Calculated properties

ordered InAs0.4Sb0.6 in #71
functional: SevenNet-0 (machine-learned potential)
volume of the conventional unit cell: 535.6 Å³
number of atoms in the cell: 20

Co3NiMn4 in Im-3m
functional: PET-OMat-S (machine-learned potential)
unit cell volume: 189.6 Å³
number of formula units Z: 2

SnMgPAs in #160
functional: LDA
unit cell volume (hexagonal axes, Z = 3): 312.1 Å³
volume per atom: 26.00 Å³

SnZn7S7Se in P3m1
functional: r2SCAN
unit cell volume (Z = 1): 337.3 Å³

Mn2RhPt in I4/mmm
functional: r2SCAN
cell volume: 113.6 Å³
number of formula units Z: 2

Mg2NiCu intermetallic in #225
functional: EAM (force field)
cell volume: 271.0 Å³
number of atoms in the cell: 16
volume per atom: 16.94 Å³

ordered Ti0.75Zr0.25 in #65
functional: BLYP
cell volume V (8 atoms): 155.3 Å³

titanium iridium oxide (Ti5IrO12) in #22
functional: r²SCAN+U
unit cell volume (Z = 4): 836.6 Å³

ZrTa2Mo intermetallic in #71
functional: r2SCAN
cell volume V (Z = 2): 147.8 Å³

Hg4TeSe3 in #215
functional: optB88-vdW
volume of the unit cell: 245.9 Å³
number of formula units Z: 1

Pd2AuAl intermetallic in #123
functional: PBEsol
unit-cell volume (4 atoms): 59.28 Å³
volume per atom: 14.82 Å³

hafnium ruthenium titanium nitride (HfRuTi2N4) in #99
functional: r2SCAN
cell volume: 81.68 Å³
number of formula units Z: 1

alpha-SnSe in Pnma
functional: r²SCAN+D3
volume of the unit cell: 218.0 Å³
number of formula units Z: 4

zinc arsenide (ZnAs2) in #33
functional: r2SCAN
cell volume (Z = 4): 279.8 Å³
volume per atom: 23.32 Å³

sodium cobalt tin oxide (Na2CoSnO4) in #12
functional: PBE
unit-cell volume: 188.7 Å³
number of atoms in the cell: 16

NiAl5 intermetallic in #12
functional: PET-OMat-S (machine-learned potential)
unit-cell volume: 178.2 Å³
number of formula units Z: 2

alpha-cristobalite SiO2
functional: r²SCAN+D4
unit cell volume: 164.8 Å³
number of atoms in the cell: 12

Sn3PbGe4Si4 in Cm
functional: PBEsol
unit cell volume (24 atoms): 617.6 Å³

YSeF in #194
functional: r²SCAN+D3(BJ)
cell volume (Z = 4): 254.1 Å³

CdCu2GeTe2Se2 in #5
functional: PBE0
cell volume V (Z = 2): 415.7 Å³

Fe3Pd4Ni intermetallic in #139
functional: SevenNet-l3i5 (machine-learned potential)
volume of the unit cell (Z = 2): 219.3 Å³

cobalt nitride (Co2N) in #65
functional: PBEsol
unit-cell volume: 107.0 Å³
number of formula units Z: 4
volume per atom: 8.920 Å³

niobium platinum germanide (NbPtGe) in #62
functional: SevenNet-l3i5 (machine-learned potential)
cell volume (12 atoms): 196.3 Å³
volume per atom: 16.36 Å³

FeCuZn2 intermetallic in #123
functional: r2SCAN
unit cell volume: 50.04 Å³
number of atoms in the cell: 4